DFT results

| formula | space group | functional | result |
|---|---|---|---|
| CaPbBi2Mn4Al2O16 | Pm | r²SCAN+rVV10 | unit cell volume 312.5 Å³; number of atoms in the cell 26 |
| Ag2NiSn | No. 123 | BLYP | unit cell volume 73.23 Å³; number of atoms in the cell 4; volume per atom 18.31 Å³ |
| SrCaHf2Sb4 | P2/m | GGA-PBEsol | unit cell volume 223.4 Å³; number of atoms in the cell 8 |
| Ba2NiUO6 | Fm-3m | r²SCAN | unit cell volume 578.4 Å³; number of formula units Z 4 |
| Mg5ZnS5Se | No. 3 | GGA-PBEsol | unit cell volume (12 atoms) 270.1 Å³; volume per atom 22.51 Å³ |
| Zr3ReN6 | No. 36 | r²SCAN | unit cell volume 496.8 Å³; number of formula units Z 4; volume per atom 12.42 Å³ |
| Rb(H2SeO3)(HSeO3) | No. 19 | r²SCAN | unit-cell volume 664.3 Å³; number of formula units Z 4; volume per atom 13.84 Å³ |
| Ba2SrTiAl2O9 | P-3m1 | MACE-MPA-0 (machine-learned potential) | unit-cell volume (15 atoms) 183.6 Å³; volume per atom 12.24 Å³ |
| MgTi2W | P4/mmm | HSE | volume of the unit cell (4 atoms) 70.98 Å³ |
| NbFeCo3Cu3 | P-4m2 | SevenNet-l3i5 (machine-learned potential) | volume of the unit cell (Z = 1) 96.48 Å³ |
| SnPbCl4 | P-1 | SevenNet-l3i5 (machine-learned potential) | cell volume (Z = 2) 372.2 Å³ |
| 2H-AuAlO2 | P63/mmc | PET-OMAD-S (machine-learned potential) | volume of the unit cell (8 atoms) 88.46 Å³ |